DFT results

[PET-OMAD-S (machine-learned potential)] CuAsSe4 (I-4): volume of the conventional unit cell = 297.6 Å³, number of formula units Z = 2, volume per atom = 24.80 Å³
[CHGNet 0.3.0 (machine-learned potential)] half-Heusler BiPtLu: volume of the conventional unit cell = 298.0 Å³, number of atoms in the cell = 12
[PBE+U] MnBi2O2F5 (P-1): volume of the conventional unit cell (20 atoms) = 273.6 Å³
[DFT-r2SCAN] Ga4ZnMg (Pmmm): volume of the conventional unit cell = 104.8 Å³, number of formula units Z = 1
[MACE-MPA-0 (machine-learned potential)] ScGaO3 (R32): volume of the conventional unit cell (hexagonal axes, Z = 12) = 659.3 Å³
[DFT-PBEsol] Rh4ZrHf5 (P4/mmm): volume of the conventional unit cell (10 atoms) = 177.0 Å³, volume per atom = 17.70 Å³
[PET-OMAD-S (machine-learned potential)] Zn4S2SeTe (Fmm2): volume of the conventional unit cell = 704.5 Å³, number of formula units Z = 4
[DFT-r2SCAN] CuTiSi (P-62m): volume of the conventional unit cell = 123.0 Å³, number of formula units Z = 3
[r2SCAN+SOC] HfSc3Mg2 (P4/mmm): volume of the conventional unit cell (Z = 1) = 140.3 Å³
[DFT-r2SCAN] BaPd3Ga2 (P6/mmm): volume of the conventional unit cell (6 atoms) = 115.6 Å³
[DFT-r2SCAN] FeCo7H (F-43m): volume of the conventional unit cell = 359.6 Å³, number of formula units Z = 4
[DFT-PBEsol] Cu4Hg2SnGeS8 (Amm2): volume of the conventional unit cell = 646.4 Å³, number of formula units Z = 2